DFT results

Na4H3F (space group I4/mmm, no. 139) / SevenNet-0 (machine-learned potential) / volume of the unit cell (Z = 2): 218.4 Å³
MgNi2Be (space group P4/mmm, no. 123) / DFT (r2SCAN) / unit-cell volume (4 atoms): 44.32 Å³
half-Heusler TiNiSn / BLYP / unit cell volume (Z = 4): 219.4 Å³
Ta4GaZnC2 (space group P-6m2, no. 187) / DFT-PBEsol / unit cell volume: 112.2 Å³ / number of formula units Z: 1 / volume per atom: 14.03 Å³
matlockite-type BaFCl / DFT-PBE / volume of the conventional unit cell (Z = 2): 143.4 Å³
Ba2VSe5 (space group Cm, no. 8) / r2SCAN+rVV10 / unit cell volume (16 atoms): 476.8 Å³
Cu2VTeS3 (space group Cm) / HSE06+D3(BJ) / unit-cell volume (14 atoms): 284.3 Å³
GdYAg2Se4 (space group Cmm2, no. 35) / DFT (r2SCAN) / conventional cell volume (Z = 2): 398.2 Å³
Y2GaSi2 (space group C2/m, no. 12) / hybrid DFT (HSE06) / unit cell volume: 203.7 Å³ / number of formula units Z: 2
Al2SbBi (space group P-4m2, no. 115) / DFT (r2SCAN) / cell volume: 123.1 Å³ / number of formula units Z: 1
CuSnBi (space group P63mc, no. 186) / DFT (r2SCAN) / unit cell volume (Z = 2): 148.7 Å³ / volume per atom: 24.79 Å³
I8Br3Cl (space group P1, no. 1) / HSE06+D3(BJ) / cell volume V: 469.2 Å³ / number of formula units Z: 1
PbMg2Cl6 (space group P-31m, no. 162) / BEEF-vdW / conventional cell volume: 236.9 Å³ / number of atoms in the cell: 9
Ti4AuSnC2 (space group P-6m2, no. 187) / DFT-PBEsol / unit cell volume: 112.2 Å³ / number of formula units Z: 1
Si(SeO3)2 (space group P21/c) / r2SCAN+D4 / conventional cell volume (Z = 2): 231.7 Å³
Hf3SiO8 (space group Immm, no. 71) / DFT-PBEsol / cell volume V (24 atoms): 270.3 Å³ / volume per atom: 11.26 Å³
K2Ba2Te3 (space group P213, no. 198) / r2SCAN+rVV10 / cell volume (Z = 4): 1096 Å³
P-Cu2WS4 / PBE+D3(BJ) / cell volume V: 146.6 Å³ / number of formula units Z: 1
BaSrCo4O6 (space group C2/m, no. 12) / MACE-MPA-0 (machine-learned potential) / unit cell volume (24 atoms): 366.9 Å³
TmVSi3 (space group P63/mmc) / DFT-PBE / unit cell volume: 166.3 Å³ / number of formula units Z: 2 / volume per atom: 16.63 Å³
SrHfO3 (space group R-3, no. 148) / DFT (r2SCAN) / volume of the unit cell (hexagonal axes, 30 atoms): 444.0 Å³ / volume per atom: 14.80 Å³
ZnGa2Se4 (space group Fd-3m, no. 227) / HSE06+D3 / unit cell volume (56 atoms): 1179 Å³
CaMg2Sb2 (space group P-3m1, no. 164) / DFT (r2SCAN) / unit cell volume (5 atoms): 142.0 Å³
KLaTiNbO6 (space group F-43m) / DFT-PBEsol / unit cell volume (Z = 4): 491.5 Å³
Ge5SSe4 (space group I4/m, no. 87) / DFT (r2SCAN) / unit cell volume (20 atoms): 432.7 Å³
Tl3VS4 (space group I-43m, no. 217) / r2SCAN+SOC / unit-cell volume (16 atoms): 434.0 Å³
SrTiF6 (space group R-3m, no. 166) / DFT-PBEsol / unit cell volume (hexagonal axes): 308.4 Å³ / number of formula units Z: 3 / volume per atom: 12.85 Å³
Nb5MoC6 (space group Cmcm) / DFT (LDA) / unit cell volume: 511.2 Å³ / number of atoms in the cell: 48
LaLuSc2O6 (space group P-3m1, no. 164) / CHGNet 0.3.0 (machine-learned potential) / cell volume V (10 atoms): 143.6 Å³
BaAu4As2 (space group R-3m, no. 166) / DFT-PBE / unit cell volume (hexagonal axes, Z = 3): 477.8 Å³
Fr4RhO5 (space group I4, no. 79) / DFT (r2SCAN) / cell volume (Z = 2): 489.8 Å³
InCoF6 (space group R-3, no. 148) / DFT-PBEsol / unit cell volume (hexagonal axes): 321.2 Å³ / number of atoms in the cell: 24 / volume per atom: 13.38 Å³